Simulation summary

Task: estimate the r2SCAN+U result for RhCuKF6 [Imma, No. 74].
Answer: minimum Cu–F interatomic distance 1.86 Å, minimum Rh–F interatomic distance 1.98 Å and minimum K–F interatomic distance 2.79 Å

Q: What does r2SCAN meta-GGA give for AlZnIr2Co2Ti2 [P-4m2, No. 115]?
A: The minimum Ir–Al interatomic distance is 2.57 Å, the minimum Ti–Ir interatomic distance is 2.57 Å, the minimum Co–Zn interatomic distance is 2.59 Å and the minimum Ti–Co interatomic distance is 2.59 Å.

Q: What does r2SCAN meta-GGA give for AgCaSr2 [P4mm, No. 99]?
A: The minimum Ca–Ag interatomic distance is 3.22 Å, the minimum Sr–Ag interatomic distance is 3.41 Å and the shortest Sr–Sr bond length is 3.92 Å.

Task: estimate the r2SCAN+rVV10 result for C12H24CdN10O10 [P-1, No. 2].
Answer: minimum O–H interatomic distance 0.98 Å, minimum C–H interatomic distance 1.08 Å, minimum C–O interatomic distance 1.23 Å, shortest N–N bond length 1.31 Å, minimum C–N interatomic distance 1.33 Å and minimum Cd–O interatomic distance 2.26 Å

Q: What does r2SCAN+rVV10 give for CeAg2K3Br9 [P-3m1, No. 164]?
A: The minimum Ag–Br interatomic distance is 2.72 Å, the minimum Ce–Br interatomic distance is 2.78 Å and the minimum K–Br interatomic distance is 3.33 Å.

Q: What does r2SCAN+U give for Sn4Co2BaO11 [C2/c, No. 15]?
A: The minimum Co–O interatomic distance is 1.97 Å, the minimum Sn–O interatomic distance is 2.03 Å and the minimum Ba–O interatomic distance is 2.91 Å.

Q: What does r2SCAN+rVV10 give for RbNbBr6 [F-43m]?
A: The minimum Nb–Br interatomic distance is 2.53 Å and the minimum Rb–Br interatomic distance is 3.68 Å.

Task: estimate the r2SCAN+rVV10 result for PSeCl9 [Ima2, No. 46].
Answer: minimum P–Cl interatomic distance 1.94 Å and minimum Se–Cl interatomic distance 2.20 Å